{"compound": "Rb2TiBr4Cl2", "space_group": "I4/mmm", "method": "MS1", "cell volume (Z = 2) [Å³]": 592.0}
{"compound": "rhombohedral BaHfPBi", "space_group": "R3m", "method": "DFT (PBE)", "unit cell volume (hexagonal axes, 12 atoms) [Å³]": 347.7}
{"compound": "triclinic C10H10Au2Cl2N2Se2", "space_group": "P-1", "method": "HSE06+D3", "cell volume V (Z = 2) [Å³]": 789.2}
{"compound": "cubic ZnPtCaSr", "space_group": "F-43m", "method": "BLYP", "cell volume [Å³]": 414.1, "number of atoms in the cell": 16, "volume per atom [Å³]": 25.88}
{"compound": "orthorhombic Au6Pd5Zr", "space_group": "Cmmm", "method": "DFT (r2SCAN)", "cell volume V [Å³]": 397.4, "number of formula units Z": 2, "volume per atom [Å³]": 16.56}
{"compound": "Na2O", "space_group": "P42/mnm", "method": "MACE-MPA-0 (machine-learned potential)", "unit cell volume [Å³]": 102.3, "number of formula units Z": 2}
{"compound": "orthorhombic RhCa2Si", "space_group": "Amm2", "method": "DFT (r2SCAN)", "unit-cell volume [Å³]": 193.0, "number of atoms in the cell": 8}
{"compound": "rhombohedral CdHgSeS", "space_group": "R3m", "method": "DFT (r2SCAN)", "unit-cell volume (hexagonal axes) [Å³]": 328.9, "number of formula units Z": 3}
{"compound": "monoclinic Bi4SeTe5", "space_group": "P2/m", "method": "DFT-LDA", "unit-cell volume (10 atoms) [Å³]": 316.1}
{"compound": "K4NaCuO2Se", "space_group": "P4/mmm", "method": "r2SCAN+rVV10", "unit cell volume [Å³]": 228.4, "number of atoms in the cell": 9}
{"compound": "cubic Cr4GaNiSe8", "space_group": "F-43m", "method": "DFT (r2SCAN)", "unit cell volume (56 atoms) [Å³]": 1142}
{"compound": "tetragonal Na4Rb2KCsTe4", "space_group": "I4mm", "method": "DFT (PBEsol)", "unit cell volume [Å³]": 878.0, "number of formula units Z": 2}
{"compound": "triclinic GaAu6Ge", "space_group": "P-1", "method": "DFT (r2SCAN)", "conventional cell volume [Å³]": 142.6, "number of formula units Z": 1, "volume per atom [Å³]": 17.82}
{"compound": "monoclinic boron carbide", "space_group": "Cm", "method": "DFT (r2SCAN)", "cell volume (30 atoms) [Å³]": 216.3}
{"compound": "orthorhombic MoVSi2", "space_group": "Pmm2", "method": "DFT (PBEsol)", "volume of the unit cell (4 atoms) [Å³]": 54.58, "volume per atom [Å³]": 13.64}
{"compound": "hexagonal BeNaAgF4", "space_group": "P63", "method": "SevenNet-0 (machine-learned potential)", "unit cell volume (14 atoms) [Å³]": 200.1}
{"compound": "Na2MnSnSe4", "space_group": "I-4", "method": "DFT (r2SCAN)", "volume of the conventional unit cell (Z = 2) [Å³]": 466.9}
{"compound": "cubic FeAlSr6O2", "space_group": "Fm-3m", "method": "DFT (PBEsol)", "conventional cell volume [Å³]": 1048, "number of formula units Z": 4}
{"compound": "rhombohedral RuLiO3", "space_group": "R-3c", "method": "DFT (r2SCAN)", "cell volume V (hexagonal axes) [Å³]": 288.7, "number of formula units Z": 6, "volume per atom [Å³]": 9.623}
{"compound": "trigonal Ga2PAs", "space_group": "P3m1", "method": "GFN1-xTB (tight binding)", "unit cell volume [Å³]": 278.8, "number of formula units Z": 3, "volume per atom [Å³]": 23.24}
{"compound": "Ba2Zn3Sn4Ge", "space_group": "P-4m2", "method": "DFT (r2SCAN)", "cell volume V (Z = 1) [Å³]": 262.2, "volume per atom [Å³]": 26.22}
{"compound": "tetragonal AuCoSr2P", "space_group": "P4/mmm", "method": "DFT (r2SCAN)", "volume of the unit cell (5 atoms) [Å³]": 136.2}
{"compound": "hexagonal Hf7RbN8", "space_group": "P-6m2", "method": "DFT (r2SCAN)", "conventional cell volume (16 atoms) [Å³]": 201.8}
{"compound": "lapieite (NiCuSbS3)", "method": "DFT (r2SCAN)", "cell volume V [Å³]": 450.0, "number of atoms in the cell": 24}